Calculations on NaAuTe (P6$_{3}$/mmc, #194) with r²SCAN yield a conventional cell volume (Z = 2) of 160.2 Å³.

With PBEsol, we obtain for Ga$_{6}$N$_{2}$Sb$_{3}$As (P1, #1) a unit cell volume (Z = 1) of 247.8 Å³.

Calculations on Ge$_{5}$Si$_{2}$C (P3m1, #156) with LDA yield a volume of the conventional unit cell (Z = 1) of 150.9 Å³ and a volume per atom of 18.87 Å³.

With r²SCANh, we obtain for Ag$_{24}$As$_{7}$PS$_{32}$ (Cm, #8) a unit-cell volume (Z = 2) of 2883 Å³ and a volume per atom of 22.52 Å³.

With PBE, we obtain for NiAs-type PtSn (P6$_{3}$/mmc, #194) a volume of the conventional unit cell (Z = 2) of 83.56 Å³ and a volume per atom of 20.89 Å³.

Calculations on HgUBr$_{6}$ (P$\bar{1}$, #2) with r²SCAN+U yield a cell volume of 272.1 Å³ and a number of atoms in the cell of 8.

Calculations on FeSn$_{2}$ (Fmmm, #69) with SevenNet-l3i5 (machine-learned potential) yield a unit-cell volume (Z = 8) of 459.6 Å³ and a volume per atom of 19.15 Å³.

Calculations on CaPdPtGa2 (I-4m2) with PBEsol yield a cell volume V (Z = 2) of 181.5 Å³.

Calculations on BaCr$_{2}$O$_{6}$ (Cmcm, #63) with r²SCAN+U yield a volume of the conventional unit cell of 517.0 Å³ and a number of formula units Z of 4.

With r²SCAN, we obtain for BaSrPt (F-43m) a cell volume (12 atoms) of 428.4 Å³.

Calculations on KTlSi (P$\bar{6}$m2, #187) with PBEsol+D3(BJ) yield a cell volume (3 atoms) of 88.49 Å³.

Calculations on V$_{2}$Al (I4/mmm, #139) with AM05 yield a unit cell volume of 82.86 Å³ and a number of atoms in the cell of 6.

With r²SCAN+D4, we obtain for YHI$_{2}$ (P6$_{3}$/mmc, #194) a unit cell volume (Z = 2) of 216.2 Å³.

With LDA, we obtain for PdV (Pm$\bar{3}$m, #221) a volume of the conventional unit cell of 27.89 Å³ and a number of formula units Z of 1.

Calculations on MnNbO$_{4}$ (I4$_{1}$md, #109) with r²SCAN+U yield a unit cell volume of 269.8 Å³, a number of atoms in the cell of 24 and a volume per atom of 11.24 Å³.

With PET-OMat-S (machine-learned potential), we obtain for LaScSi (I4/mmm, #139) a unit-cell volume of 305.2 Å³ and a number of formula units Z of 4.

With EAM (force field), we obtain for WPt4 (I4/m) a cell volume of 156.6 Å³ and a number of atoms in the cell of 10.

Calculations on oP10-CrB$_{4}$ with SOGGA yield a cell volume of 71.69 Å³ and a number of formula units Z of 2.

With vdW-DF-cx, we obtain for Ta2Pd3Ru3Si4 (I4/mmm) a conventional cell volume (24 atoms) of 334.0 Å³.

With r²SCAN, we obtain for Y2Ir5SnSi2 (P4/mbm) a unit cell volume (Z = 2) of 335.0 Å³.

With r²SCAN, we obtain for Pt$_{10}$NiPd (C2/m, #12) (remark: doubtful) a cell volume V (24 atoms) of 363.3 Å³.

Calculations on TaSiGe (F222, #22) with r²SCAN yield a unit cell volume (24 atoms) of 370.7 Å³.

Calculations on HfZrTi2Mn2Ru2 (P-4m2) with PBEsol yield a conventional cell volume of 118.3 Å³ and a number of formula units Z of 1.

Calculations on SrMg$_{4}$O$_{5}$ (Immm, #71) with r²SCAN yield a unit cell volume (Z = 2) of 219.8 Å³ and a volume per atom of 10.99 Å³.